BaC8 (space group No. 65), non-spin-polarized; r2SCAN meta-GGA; E_form: -0.10 eV/atom
ScAgCuZn (space group F-43m); GGA-PBEsol; K0: 108 GPa
Ti4AuAg (space group No. 65); GGA-PBEsol; E_form: -0.23 eV/atom
Ir4CuNi3 (space group No. 2); TM; density of states N(E) averaged over approximately EF ± 0.4 eV: 1.286 states/eV per atom
Nb4GaSb2 (space group I4/mcm); r2SCAN meta-GGA; (ρλ)_max (worst transport axis): 60.4 ×10⁻¹⁶ Ω m²
CaPtAs (space group No. 109); r2SCAN meta-GGA; 5d orbital population per Pt atom (occupied states): 9.2; centre of gravity of the occupied Pt 5d states with respect to the Fermi energy: -3.44 eV; 4s orbital population per As atom (occupied states): 1.7; centre of gravity of the occupied As 4s states with respect to the Fermi energy: -11.59 eV; 4p orbital population per As atom (occupied states): 4.1; centre of gravity of the occupied As 4p states with respect to the Fermi energy: -3.54 eV
NbSn2Se6 (space group C2/m), at 1.5 GPa; rVV10; density of states N(E) averaged over approximately EF ± 0.2 eV: 0.254 states/eV per atom
Hf2Ni2AlSb (space group No. 122); r2SCAN meta-GGA; static dielectric constant ε0: 24.6
TbCuAl (space group P-62m); r2SCAN meta-GGA; Re(ε) at 633 nm: 0.01; absorptive part ε2 of the complex permittivity for 633 nm light: 19
LiBa3Sc2InSb2O5 (space group No. 119); r2SCANh; total magnetic moment per atom: 0.00 μ_B/atom
K6Na3AlSb4 (space group No. 194); r2SCAN+rVV10; E above hull: 0.0 meV atom⁻¹; crystal binding energy relative to isolated atoms: 2.31 eV/atom; crystal density: 2.93 g/cm3; formation energy per atom including spin-orbit coupling: -0.601 eV/atom
BaCo(SO4)2 (space group No. 12); r2SCAN+U; volume: 13.9 Å3/atom
(110) Li2CdTl surface (space group No. 216), 4.8 Å thin film; GGA-PBEsol; ⟨dNN⟩: 2.864 angstrom; slab thickness d between the centres of the outermost atoms: 2.580 angstrom; minimum distance between any two atoms: 2.856 angstrom
IrAg2CuAl4 (space group No. 156), +1% equibiaxial strain in (0001); BEEF-vdW; volume: 16.5 Å3/atom
LiNpBr6 (space group No. 148); r2SCAN+rVV10 shifted to the HSE06 gap; long-wavelength index of refraction: 2.18; high-frequency dielectric constant ε∞: 4.74; refractive index at a wavelength of 589 nm: 2.53; Δn (long-wavelength limit): 0.023; birefringence value (Δn) at λ = 589 nm: 0.111; E_onset (direct absorption, α = 1/μm): 2.01 eV
ordered Hg0.25Zn0.75CO3 (space group No. 155); r2SCAN meta-GGA; 2p orbital population per O atom (occupied states): 4.9; O 2p-band center vs. VBM (occupied states): -3.79 eV